First-principles data

compound; space group; functional; remark; highest phonon wavenumber at q = 0 (without LO–TO splitting) [cm⁻¹]
Nb2CAs MAX phase; #194; DFT (r2SCAN); without LO-TO splitting; 597